DFT results

orthorhombic titanium aluminum oxide (Ti₃AlO) (space group Cmcm) | DFT-r2SCAN | surface energy of the lowest termination of the easiest face: 1.81 J/m² | work function of the lowest termination of the easiest face: 3.55 eV